AlSiCN in P3m1 / PBEsol+D3 / calculated minimum vertical band gap: 4.238 eV
amorphous Ta2O5, Pd on Ta's site / HSE06 (remark: this method missed its lab check; a learned potential made the glass) / σ of the vertical level E − E_V over sites, q = 0 → -1: 0.36 eV / σ of the vertical level E − E_V over sites, q = -1 → 0: 0.35 eV / σ of the vertical level E − E_V over sites, q = -1 → -2: 0.68 eV / σ of the vertical level E − E_V over sites, q = -2 → -1: 0.24 eV / σ of the vertical level E − E_V over sites, q = -2 → -3: 0.36 eV / σ of the vertical level E − E_V over sites, q = -3 → -2: 0.36 eV